When AlInY2 (Amm2, no. 38) is calculated with r2SCAN, the colour CIELAB (L*) is 72, the colour CIELAB (a*) is 2, the colour CIELAB (b*) is 9 and the colour CIELAB (C*) is 9. When Ga5Ba3 (P6_3/mmc, no. 194) is calculated with r2SCAN, the colour CIELAB (L*) is 78, the colour CIELAB (a*) is -1, the colour CIELAB (b*) is 0.00 and the colour CIELAB (C*) is 1. We ran r²SCAN+rVV10 on BiAg2Sr2As (P-6m2, no. 187) and found that its colour CIELAB (L*) is 75, its colour CIELAB (a*) is -4, its colour CIELAB (b*) is -5 and its colour CIELAB (C*) is 7. When NiTaS5 (Cmcm, no. 63) is calculated with r²SCAN+rVV10, the colour CIELAB (L*) is 74, the colour CIELAB (a*) is -5, the colour CIELAB (b*) is 9 and the colour CIELAB (C*) is 10. We ran r2SCAN on Al2MnCe (Cmcm, no. 63) and found that its colour CIELAB (L*) is 77, its colour CIELAB (a*) is 0.00, its colour CIELAB (b*) is 2 and its colour CIELAB (C*) is 2. When Ca2Ag5Ga2 (P4/mmm) is calculated with r2SCAN, the colour CIELAB (L*) is 88, the colour CIELAB (a*) is -1, the colour CIELAB (b*) is 5 and the colour CIELAB (C*) is 5. We ran r2SCAN on SnYCa2O (P4/mmm, no. 123) and found that its colour CIELAB (L*) is 63, its colour CIELAB (a*) is -3, its colour CIELAB (b*) is -9 and its colour CIELAB (C*) is 10. When Al4AuNi (P4/mmm, no. 123) is calculated with r2SCAN, the colour CIELAB (L*) is 72, the colour CIELAB (a*) is 33, the colour CIELAB (b*) is 6 and the colour CIELAB (C*) is 33.